Calculated properties

Calculations on Pbca PdSe2(001) on C2/m Al2O3(100) with r2SCAN+rVV10 with HSE06 band edges yield a valence offset (film less substrate) of 2.78 eV.

Calculations on the monoclinic BaBiO3 (001)/4H SiC (0001)A heterointerface with r2SCAN+rVV10 with HSE06 band edges yield a valence offset (film less substrate) of 1.29 eV and a conduction offset (film less substrate) of -1.27 eV.

With r2SCAN+rVV10 with HSE06 band edges, we obtain for P21/m ZrS3(001) on Ia-3 Ho2O3(110) (remark: 4f levels left out) a valence offset (film less substrate) of -0.73 eV and a conduction offset (film less substrate) of -4.30 eV.

Calculations on the hexagonal MoS2 (0001)/orthorhombic AlInN2 (010) [wurtzite (10-10)] heterointerface with r2SCAN+rVV10 with HSE06 band edges yield a valence offset (film less substrate) of 0.14 eV and a conduction offset (film less substrate) of -0.93 eV.

Calculations on the tetragonal ZnGeAs2 (110)/cubic CuBr (110) heterointerface with r2SCAN+rVV10 with HSE06 band edges (remark: not checked against measurements) yield a valence offset (film less substrate) of 0.63 eV and a conduction offset (film less substrate) of -0.53 eV.

With r2SCAN+rVV10 with HSE06 band edges, we obtain for the hexagonal WS2 (0001)/hexagonal AlN (0001)A heterointerface a valence offset (film less substrate) of 0.75 eV and a conduction offset (film less substrate) of -3.39 eV.

With r2SCAN+rVV10 with HSE06 band edges, we obtain for P-3m1 MgI2(01-11) on Pnma SrCaSn(001) a valence offset (film less substrate) of -3.52 eV and a conduction offset (film less substrate) of 0.00 eV.

With r2SCAN+rVV10 with HSE06 band edges, we obtain for P63/mmc WS2(0001) on I4/mmm OsAl2(001) a valence offset (film less substrate) of -0.187 eV and a conduction offset (film less substrate) of 0.283 eV.

Calculations on the rhombohedral Ba3As2O8 (01-12)/tetragonal CuGaSe2 (110) heterointerface with r2SCAN+rVV10 with HSE06 band edges yield a valence offset (film less substrate) of -3.20 eV and a conduction offset (film less substrate) of 1.71 eV.

With r2SCAN+rVV10 with HSE06 band edges, we obtain for the tetragonal GeO2 (100)/tetragonal CdSnP2 (110) heterointerface a valence offset (film less substrate) of -2.56 eV and a conduction offset (film less substrate) of -0.0115 eV.

Calculations on the cubic Rb3AuO (110)/triclinic HfZrO4 (001) [baddeleyite (001)] heterointerface with r2SCAN+rVV10 with HSE06 band edges yield a valence offset (film less substrate) of 3.04 eV and a conduction offset (film less substrate) of -1.35 eV.

With r2SCAN+rVV10 with HSE06 band edges, we obtain for F-43m GaSb(110) on R32 Ga7Te10(01-12) a valence offset (film less substrate) of 0.55 eV and a conduction offset (film less substrate) of -0.33 eV.

Calculations on the cubic Lu2Ti2O7 (100)/monoclinic TaON (100) heterointerface with r2SCAN+rVV10 with HSE06 band edges yield a valence offset (film less substrate) of 0.113 eV and a conduction offset (film less substrate) of 1.31 eV.

Calculations on the orthorhombic SrH2 (001)/tetragonal MgH2 (110) heterointerface with r2SCAN+rVV10 with HSE06 band edges yield a valence offset (film less substrate) of 0.93 eV and a conduction offset (film less substrate) of 0.26 eV.

With r2SCAN+rVV10 with HSE06 band edges, we obtain for Imma SiB3(110) on Pmn21 Cu3PSe4(010) a valence offset (film less substrate) of -0.877 eV and a conduction offset (film less substrate) of 0.241 eV.

Calculations on F-43m GaAs(110) on Pm-3m SrTiO3(110) with r2SCAN+rVV10 with HSE06 band edges yield a valence offset (film less substrate) of 3.16 eV and a conduction offset (film less substrate) of 1.13 eV. In the lab, the interface of GaAs with SrTiO3 shows a valence band offset of 2.5 eV (GaAs's edge is the higher, film, (001) face, 298 K, epitaxial SrTiO3 on p-GaAs(001) with Ti prelayer, XPS) and a conduction band offset of 0.6 eV (in size, film, MBE oxide, XPS).

With r2SCAN+rVV10 with HSE06 band edges, we obtain for the trigonal Rb2PtC2 (10-10)/cubic Si (110) heterointerface, lattice match 3 a valence offset (film less substrate) of 0.415 eV and a conduction offset (film less substrate) of 0.787 eV.

With r2SCAN+rVV10 with HSE06 band edges, we obtain for the HfO2 (001) [Pbca]/tetragonal SrO2 (001) heterointerface a valence offset (film less substrate) of -0.25 eV and a conduction offset (film less substrate) of 1.05 eV.

Calculations on the cubic Co3O4 (110)/tetragonal AlGaAs2 (112) [zincblende (110)] heterointerface with r2SCAN+rVV10 with HSE06 band edges yield a valence offset (film less substrate) of -1.61 eV and a conduction offset (film less substrate) of -0.16 eV.

Calculations on the tetragonal ZnGa2Te4 (100)/matlockite-type BaHCl (001) heterointerface with r2SCAN+rVV10 with HSE06 band edges yield a valence offset (film less substrate) of 0.58 eV and a conduction offset (film less substrate) of -2.31 eV.

Calculations on the cubic CsCl (110)/tetragonal Sm2O2Te (103) heterointerface with r2SCAN+rVV10 with HSE06 band edges (remark: 4f levels left out) yield a valence offset (film less substrate) of -3.32 eV and a conduction offset (film less substrate) of 1.24 eV.

Calculations on the orthorhombic CaSO4 (100)/hexagonal MoTe2 (0001) heterointerface with r2SCAN+rVV10 with HSE06 band edges yield a valence offset (film less substrate) of -3.74 eV and a conduction offset (film less substrate) of 3.27 eV.

Calculations on the B3 AlSb (110)/orthorhombic In4Te3 (010) heterointerface with r2SCAN+rVV10 with HSE06 band edges yield a valence offset (film less substrate) of -0.451 eV and a conduction offset (film less substrate) of 0.637 eV.

Calculations on the cubic Mg3P2 (110)/cubic BaSnO3 (110) heterointerface with r2SCAN+rVV10 with HSE06 band edges yield a valence offset (film less substrate) of 2.71 eV and a conduction offset (film less substrate) of 2.36 eV.

Calculations on the cubic BaSnO3 (100)/tetragonal AgIn5Se8 (001) heterointerface with r2SCAN+rVV10 with HSE06 band edges yield a valence offset (film less substrate) of -0.534 eV and a conduction offset (film less substrate) of 0.870 eV.

Calculations on Fm-3m Rb2PbCl6(111) on P42/nmc ZrO2(101) with r2SCAN+rVV10 with HSE06 band edges yield a valence offset (film less substrate) of -0.750 eV and a conduction offset (film less substrate) of -4.16 eV.

Calculations on the monoclinic Lu2SiO5 (10-1)/cubic InP (110) heterointerface with r2SCAN+rVV10 with HSE06 band edges yield a valence offset (film less substrate) of -2.42 eV and a conduction offset (film less substrate) of 2.72 eV.

Calculations on I4/mcm AgAuF4(100) on Fm-3m KH(100) with r2SCAN+rVV10 with HSE06 band edges yield a valence offset (film less substrate) of -0.678 eV and a conduction offset (film less substrate) of -2.88 eV.

With r2SCAN+rVV10 with dielectric-dependent hybrid r2SCAN band edges, we obtain for the tetragonal ZnGeP2 (110)/tetragonal CuGaS2 (110) heterointerface (remark: not checked against measurements) a valence offset (film less substrate) of 0.33 eV and a conduction offset (film less substrate) of -0.08 eV.

Calculations on the cubic PbSe (110)/orthorhombic MoO3 (100) heterointerface with r2SCAN+rVV10 with HSE06 band edges yield a valence offset (film less substrate) of 3.08 eV.

Calculations on the trigonal HfS2 (0001)/InSe (0001) [P-6m2] heterointerface with r2SCAN+rVV10 with HSE06 band edges yield a valence offset (film less substrate) of -0.89 eV and a conduction offset (film less substrate) of -0.14 eV.

With r2SCAN+rVV10 with HSE06 band edges, we obtain for P63/mmc LiO(11-20) on F-43m GaP(110) a valence offset (film less substrate) of -1.37 eV and a conduction offset (film less substrate) of 0.779 eV.